{"compound": "cubic AlSb(110) on top of cubic BP(110)", "method": "r2SCAN+rVV10 with HSE06 band edges", "valence offset (film less substrate) [eV]": 0.17, "conduction offset (film less substrate) [eV]": -0.22}
{"compound": "rhombohedral Li7Ba2", "space_group": "#166", "method": "r²SCAN", "unscreened plasma energy of free electrons [eV]": 2.35, "least unscreened plasma energy over polarisations [eV]": 2.22, "lowest plasmon [eV]": 6.55, "plasmonic quality −ε1/ε2 at 633 nm": 2.5, "sunlight absorbed by an opaque piece [%]": 21, "daylight through a 10 nm film [%]": 64}
{"compound": "orthorhombic Y3GaN", "space_group": "#63", "method": "r²SCAN", "field gradient Vzz (Ga) [×10²¹ V/m²]": 8.30, "field gradient's asymmetry (Ga)": 0.33, "quadrupole coupling size (Ga) [MHz]": 34.3, "highest NQR line (Ga) [MHz]": 17.5, "field gradient Vzz (N) [×10²¹ V/m²]": 0.24, "field gradient's asymmetry (N)": 0.92}
{"compound": "triclinic Ba8Cu8O19", "space_group": "#1", "method": "r²SCAN", "nearest neighbours (Cu–O) [Å]": 1.80, "nearest neighbours (Ba–O) [Å]": 2.64}
{"compound": "trigonal NiGeF6", "space_group": "#163", "system": "300 K", "method": "r2SCAN+U", "cubic forces at classical thermal displacements percent of harmonic": 16, "four phonon percent of heat carrying phonons scattering": 7, "tunnelling percent of conductivity": 5}
{"compound": "rhombohedral BaCdInBi2", "space_group": "#166", "method": "r2SCAN+rVV10", "bulk modulus [GPa]": 36}
{"compound": "trigonal SrMg2F6", "space_group": "#162", "system": "600 K", "method": "r²SCAN", "lattice thermal conductivity [W/(m K)]": 2.8, "isotopically pure lattice thermal conductivity [W/(m K)]": 2.8, "lattice thermal conductivity in 100 nm grains [W/(m K)]": 2.4, "lattice thermal diffusivity [mm²/s]": 0.96, "isochoric heat capacity [MJ/(m³ K)]": 2.90, "heat capacity weighted anharmonic linewidth percent of frequency": 5.5}
{"compound": "cubic NbFe4Pd", "space_group": "#216", "method": "r²SCAN", "reflectance (450 nm) [%]": 54, "reflectance (550 nm) [%]": 62, "reflectance (633 nm) [%]": 59, "reflectance (650 nm) [%]": 59}